Task: estimate the r2SCAN meta-GGA result for tetragonal ZnMo [#139].
Answer: energy above hull 96 meV/atom, cohesive energy 3.51 eV/atom, states at Fermi level 0.33 per eV per atom, unenhanced Sommerfeld coefficient 1.56 mJ/(mol K²) and density 9.03 g/cm³